- In2SeS2 in I41md: r2SCAN+rVV10 and r2SCAN peak electromechanical coupling k² of the shear thickness mode 3.4 %, maximum e_31,f 0.23 C m⁻², highest figure of merit for piezoelectric energy harvesting 0.9 GPa
- cubic Zn3HgS4 in P-43m, #215: r2SCAN peak electromechanical coupling k² of the shear thickness mode 2.3 %, maximum e_31,f 0.30 C m⁻², highest figure of merit for piezoelectric energy harvesting 0.95 GPa
- orthorhombic BeZn3O4 in Pmn21, #31: r2SCAN peak electromechanical coupling k² of the shear thickness mode 8.7 %, maximum e_31,f 1.04 C m⁻², highest figure of merit for piezoelectric energy harvesting 12.9 GPa
- rhombohedral Bi2Te2S in R3m, #160: r2SCAN+rVV10 and r2SCAN peak electromechanical coupling k² of the shear thickness mode 4.9 %, maximum e_31,f 1.16 C m⁻², highest figure of merit for piezoelectric energy harvesting 1.3 GPa
- LaZnAl11O19 in P63mc: r2SCAN peak electromechanical coupling k² of the shear thickness mode 0.4 %, maximum e_31,f 0.23 C m⁻², highest figure of merit for piezoelectric energy harvesting 0.48 GPa
- hexagonal MoW3Se2S6 in P-6m2, #187: r2SCAN+rVV10 and r2SCAN peak electromechanical coupling k² of the shear thickness mode 0.0 %, maximum e_31,f 0.05 C m⁻², highest figure of merit for piezoelectric energy harvesting 0.02 GPa
- tetragonal AlGa3P4 in I-42m, #121: r2SCAN peak electromechanical coupling k² of the shear thickness mode 0.2 %, maximum e_31,f 0.10 C m⁻², highest figure of merit for piezoelectric energy harvesting 0.1 GPa
- Sr2YCu2AlO7 in Ima2: r2SCAN and HSE06 peak electromechanical coupling k² of the shear thickness mode 1.1 %, maximum e_31,f 0.41 C m⁻², highest figure of merit for piezoelectric energy harvesting 1.2 GPa